DFT-HSE06 run on Al0.4O0.6 glass, Al vacancy (V_Al) (remark: this method failed its lab check; a learned potential made the glass) finished: standard deviation over sites of the -1/-2 transition level above the valence band edge = 0.36 eV, standard deviation over sites of the -2/-3 transition level above the valence band edge = 0.50 eV, standard deviation over sites of the -1/-3 transition level above the valence band edge = 0.40 eV
DFT-HSE06 run on Te0.3333O0.6667 glass, As substituting for Te (As_Te) (remark: this method failed its lab check; a learned potential made the glass) finished: standard deviation over sites of the +1/0 transition level above the valence band edge = 0.40 eV, standard deviation over sites of the 0/-1 transition level above the valence band edge = 0.29 eV, standard deviation over sites of the +1/-1 transition level above the valence band edge = 0.32 eV